Computed values

## Br1 Cs1 F2 Pb1 (Cmcm)
r²SCAN results
field gradient Vzz (Cs): -5.76 ×10²¹ V/m²
field gradient's asymmetry (Cs): 0.29
quadrupole coupling size (Cs): 0.477 MHz
highest NQR line (Cs): 0.101 MHz
field gradient Vzz (Pb): 14.3 ×10²¹ V/m²
field gradient's asymmetry (Pb): 0.57